Calculated properties

Au1 Sn1 Zn1 Zr1 (space group Pmmm) | r²SCAN | real dielectric function ε_1(633 nm): 9.3 | absorptive part ε_2 of the complex permittivity for 633 nm light: 20
La1 Pd2 Sb2 Sr1 (space group P-3m1) | GGA-PBEsol | min. optical phonon freq. at Γ (imag. as negative): 26.39 cm-1
Cu1 Y1 Zn2 (space group Cmcm) | r²SCAN | reflectance at 450 nm: 59 % | reflectance at 550 nm: 55 % | reflectance at 633 nm: 57 % | reflectance at 650 nm: 57 %
lambda-LaBO3 | r²SCAN | magnitude of e²qQ/h at the B site: 2.65 MHz | highest zero-field quadrupole resonance frequency of the B nuclei: 1.33 MHz
thortveitite-type Y2Si2O7, nickel replacing yttrium (Ni_Y) | r²SCAN with HSE06 band edges | ε(2−/3−) − E_v: 6.57 eV
S3 Sr1 (space group Aea2), phosphorus replacing sulfur (P_S), site 4a at 0 0 0.46 | HSE | ε(0/−) − E_v: 1.00 eV | E_c − ε(0/−): 1.02 eV
InGa3As4 (space group P-43m), In vacancy | r²SCAN+rVV10 with HSE06 band edges (remark: further charges may be stable) | free-to-bound emission linewidth at 300 K (electron capture in charge state -1): 0.24 eV
Ge2 In1 Pd7 (space group I4/mmm) | r²SCAN (remark: metallic, and in good metals electrons carry most of the heat) | ratio of bulk modulus to shear modulus: 3.24 | longitudinal sound velocity: 4.65 km s⁻¹ | shear wave velocity: 2.17 km s⁻¹ | average elastic wave velocity v_m: 2.45 km s⁻¹ | θ_Debye: 288 K | minimal lattice thermal conductivity (k_min): 0.78 W/(m K)